Computed values

Crystal; Space group; System; Functional; Surface ionization energy [eV]
(102̄) monoclinic C₄H₄N₄O₂Zn surface; #14; terminated by H over O, from the bulk band edges; r2SCAN+rVV10; 7.4
(001) monoclinic BiGaSe₃ surface; #11; 20.0 Å thin film; DFT-LDA; 4.4
MgCd2Te3; Cc; (010) surface, ending in Cd2Te2 over MgCdTe2, from the bulk band edges; r2SCAN+rVV10; 5.8
(110) orthorhombic barium nickel tetrafluoride surface; #36; terminated by F over Ba, from the bulk band edges; HSE06 hybrid DFT; 6.7
(100) tetragonal Cd₅STe₄ surface; #119; 9.0 Å thin film; HSE12s; 5.8
(010) triclinic C₂₈H₂₂CuN₈O₆ surface; #2; terminated by half a layer of H over H, from the bulk band edges; HSE06 hybrid DFT; 5.7